Simulation summary

C16H14O6 in Pba2 by r²SCAN+rVV10 => density of states effective mass for electrons 5.6 m₀, effective density of states for electrons at room temperature 3.4e+20 per cm³, energy separation between the two lowest conduction bands 0.00 eV, valence-band hole effective mass 12 m₀, valence-band density-of-states effective mass 9.3 m₀, effective valence band density of states (300 K) 7.1e+20 per cm³
Mg2BiTlO6 in R3 by r2SCAN => density of states effective mass for electrons 0.31 m₀, effective density of states for electrons at room temperature 4.3e+18 per cm³, energy separation between the two lowest conduction bands 2.81 eV, valence-band hole effective mass 3.3 m₀, valence-band density-of-states effective mass 6.1 m₀, effective valence band density of states (300 K) 3.7e+20 per cm³